Computed values

Al3GaP2Sb2 (P-4m2), +2% uniaxial deformation along [001], cell otherwise fixed by DFT-HSE06 → calculated lowest direct band-gap energy E_dir 1.508 eV
YScIn2N4 (yttrium scandium indium nitride) (P2/m), ε_biax = -1.2% in the (001) plane by r²SCAN0 → calculated lowest direct band-gap energy E_dir 4.266 eV
AlCOSc (R-3m) by DFT (LDA) → calculated lowest direct band-gap energy E_dir 1.108 eV
pyrochlore-type lanthanum zirconate, at a pressure of 6 GPa by DFT-HSE06 → calculated lowest direct band-gap energy E_dir 5.647 eV
As2In6PSb3 (P3m1) by HISS+SOC → calculated lowest direct band-gap energy E_dir 0.174 eV
RuSbTe (P21/c), using the RuAsTe cell parameters by DFT-r2SCAN → calculated lowest direct band-gap energy E_dir 1.244 eV [measured: unstrained RuSbTe (P21/c): band gap = 0.5 eV (thermal gap, from data above 500 K, resistivity vs temperature)]
Al3AsSb2 (P3m1), at a pressure of 0.5 GPa by r²SCAN0 → calculated lowest direct band-gap energy E_dir 1.924 eV
Al4As3Ga4Sb5 (P3m1) by PBE0-1/3 → calculated lowest direct band-gap energy E_dir 1.372 eV